Mn3Co4Sb (manganese cobalt antimonide) (No. 139) / DFT-r2SCAN / wavelength of the reflectance dip 720 nm / reflectivity at the dip 37 %
Hf-Ta-Ni compound HfTaNi4 (No. 74) / DFT-r2SCAN / wavelength of the reflectance dip 660 nm / reflectivity at the dip 42 %
Sc-Rh-Ir compound Sc4RhIr3 (No. 139) / DFT-r2SCAN / wavelength of the reflectance dip 420 nm / reflectivity at the dip 28 %